1. WS₃ (tungsten sulfide) (P4/nmm): PET-OMAD-S (machine-learned potential) (remark: doubtful: it relaxed to a cell whose proportions differ from the given one's by over 8%) unit-cell volume (8 atoms) 227.5 Å³, volume per atom 28.43 Å³
2. Cd₂ZnCl₆ (cadmium zinc chloride) (P-3m1): r2SCAN+D3(BJ) unit cell volume (Z = 1) 210.4 Å³
3. WMo2VSeO7 (Cm): PBE+D3(BJ) unit cell volume (24 atoms) 301.4 Å³
4. O₈SiTiZr₂ (I-4): SevenNet-0 (machine-learned potential) unit cell volume 254.3 Å³, number of formula units Z 2
5. fluorite-type CrH₂: DFT (r2SCAN) (remark: not the ground state; doubtful) unit-cell volume (Z = 4) 82.58 Å³, volume per atom 6.881 Å³
6. CsInO₇P₂ (P312): DFT (r2SCAN) cell volume (Z = 1) 164.0 Å³
7. AsIn₄Mg₂Sb (Cc): PET-OMat-S (machine-learned potential) volume of the conventional unit cell 854.4 Å³, number of formula units Z 4, volume per atom 26.70 Å³
8. intermetallic NiTi₂ (Fm-3m): RPBE unit cell volume (Z = 4) 205.4 Å³
9. face-centered cubic Co: DFT (r2SCAN) cell volume 43.36 Å³, number of atoms in the cell 4, volume per atom 10.84 Å³
10. bcc Ba: optB88-vdW conventional cell volume (2 atoms) 123.4 Å³
11. CuI (copper iodide) (Cmcm): PET-OMAD-S (machine-learned potential) unit cell volume 187.8 Å³, number of atoms in the cell 8
12. Sr₃LaTi₄N₈ (strontium lanthanum titanium nitride) (P4mm): DFT (r2SCAN) unit cell volume 229.9 Å³, number of atoms in the cell 16
13. K₂NaMnF₆ (potassium sodium manganese fluoride) (I4/mmm): DFT (r2SCAN) cell volume V 284.0 Å³, number of atoms in the cell 20
14. K4ZnAs2 (R-3m): PET-MAD-S 1.6+D3(BJ) (machine-learned potential) cell volume V (hexagonal axes) 739.8 Å³, number of atoms in the cell 21
15. α-FeP₄: BEEF-vdW volume of the conventional unit cell 438.3 Å³, number of formula units Z 6, volume per atom 14.61 Å³
16. intermetallic RuRhAu₂ (I-4m2): DFT (LDA) volume of the unit cell 119.8 Å³, number of formula units Z 2, volume per atom 14.97 Å³
17. ZrTi₅Co₄Si₆ (zirconium titanium cobalt silicide) (Amm2): HSE12s conventional cell volume (32 atoms) 431.7 Å³
18. CsRbZnTe (cesium rubidium zinc telluride) (I-4m2): DFT (r2SCAN) (remark: doubtful: two programs disagree under PBEsol) cell volume (8 atoms) 341.9 Å³
19. bcc Sn (Im-3m): PBE+D3 volume of the conventional unit cell 55.07 Å³, number of atoms in the cell 2
20. intermetallic Rh₂Mg₂Sn (P-3m1): DFT (PBEsol) volume of the conventional unit cell 91.03 Å³, number of formula units Z 1
21. AlCuGeSe₄ (I-4): r2SCAN+rVV10 unit-cell volume 326.1 Å³, number of formula units Z 2
22. Al₂Co₂GeO₈ (C2/m): r2SCAN+U cell volume V 255.6 Å³, number of atoms in the cell 26
23. intermetallic Ba₂ZnIn (P4/mmm): DFT (PBEsol) cell volume V 137.8 Å³, number of formula units Z 1
24. Bi-II: DFT (LDA) (remark: doubtful: this method may have relaxed the cell to another structure than the given one) cell volume V (4 atoms) 127.3 Å³